First-principles data

At the PBEsol level, monoclinic RuPt2NiSi4 (space group Pm, #6) shows a volume of the unit cell (8 atoms) of 110.2 Å³. According to r2SCAN, tetragonal Ho2Pd2In (space group P4/mbm, #127) has a volume of the unit cell (Z = 2) of 214.5 Å³. At the MACE-MPA-0 (machine-learned potential) level, monoclinic TiNbMo2N4 (space group Cm, #8) shows a volume of the unit cell (16 atoms) of 167.5 Å³ and a volume per atom of 10.47 Å³. According to mBEEF, TaZn (space group P4/nmm) has a volume of the unit cell (Z = 2) of 65.56 Å³. According to PET-MAD-S 1.6+D3(BJ) (machine-learned potential), monoclinic HfZrW4O16 (space group C2/m, #12) (remark: doubtful: it relaxed to a cell whose proportions differ from the given one's by over 8%) has a volume of the unit cell of 653.7 Å³, a number of formula units Z of 2 and a volume per atom of 14.86 Å³. At the PET-OMat-S (machine-learned potential) level, rhombohedral SbAs3 (space group R-3m, #166) shows a volume of the unit cell (hexagonal axes, Z = 6) of 599.1 Å³. At the LDA level, tetragonal Ta2NbW5C2N6 (space group I4mm, #107) shows a volume of the unit cell (32 atoms) of 325.6 Å³ and a volume per atom of 10.17 Å³. According to r2SCAN, trigonal Ti10GeSb6 (space group P-31m, #162) has a volume of the unit cell of 311.8 Å³, a number of atoms in the cell of 17 and a volume per atom of 18.34 Å³.